Simulation summary

Within PET-OMat-S (machine-learned potential), ReMnAl2Ge2 [P-4m2] is found to have a shear modulus (Hill average) of 56.04 GPa, a Young's modulus (Hill average) of 145.6 GPa, an elastic constant C11 of 191.9 GPa, an elastic constant C12 of 65.11 GPa, an elastic constant C13 of 82.34 GPa and an elastic constant C33 of 255.8 GPa. Within EAM (force field), Mo3Al [Pm-3m] is found to have a shear modulus (Hill average) of 36.35 GPa, a Young's modulus (Hill average) of 99.32 GPa, an elastic constant C11 of 152.9 GPa, an elastic constant C12 of 109.2 GPa, an elastic constant C44 of 51.14 GPa and a Poisson's ratio (Hill average) of 0.366. Ga3N2As [I-4m2] was studied in PET-OMAD-S (machine-learned potential), where its shear modulus (Hill average) equals 51.73 GPa, its Young's modulus (Hill average) equals 136.1 GPa, its elastic constant C11 equals 168.8 GPa, its elastic constant C12 equals 103.8 GPa, its elastic constant C13 equals 97.22 GPa and its elastic constant C33 equals 173.9 GPa. Within PET-MAD-S 1.6 (machine-learned potential), VWCS [R3m] is found to have a shear modulus (Hill average) of 70.05 GPa, a Young's modulus (Hill average) of 185.5 GPa, an elastic constant C11 of 240.0 GPa, an elastic constant C12 of 105.8 GPa, an elastic constant C13 of 151.7 GPa and an elastic constant C33 of 325.0 GPa. Within PET-OMAD-S (machine-learned potential), Zr3ScRu4 [Im-3m] is found to have a shear modulus (Hill average) of 79.93 GPa, a Young's modulus (Hill average) of 208.0 GPa, a highest zone-centre vibration of the computed cell of 262.6 cm⁻¹, an energy of mixing from ZrRu and ScRu in the Pm-3m structure of -50.26 meV/atom, a Poisson's ratio (Hill average) of 0.301 and a longitudinal speed of sound in a polycrystal of 5.566 km/s. HfWTiC3 [P3m1] was studied in PET-OMAD-S (machine-learned potential), where its shear modulus (Hill average) equals 176.3 GPa, its Young's modulus (Hill average) equals 436.0 GPa, its elastic constant C11 equals 505.3 GPa, its elastic constant C12 equals 148.2 GPa, its elastic constant C13 equals 177.8 GPa and its elastic constant C33 equals 462.0 GPa. Within MACE-MPA-0 (machine-learned potential), NbWMoNi [F-43m] is found to have a shear modulus (Hill average) of 42.32 GPa, a Young's modulus (Hill average) of 119.7 GPa, an elastic constant C11 of 252.3 GPa, an elastic constant C12 of 223.4 GPa, an elastic constant C44 of 83.68 GPa and a Poisson's ratio (Hill average) of 0.414. rock-salt InN [Fm-3m] was studied in PW91 (remark: doubtful), where its shear modulus (Hill average) equals 94.00 GPa, its Young's modulus (Hill average) equals 236.4 GPa, its elastic constant C11 equals 252.6 GPa, its elastic constant C12 equals 117.4 GPa, its elastic constant C44 equals 117.2 GPa and its Poisson's ratio (Hill average) equals 0.258.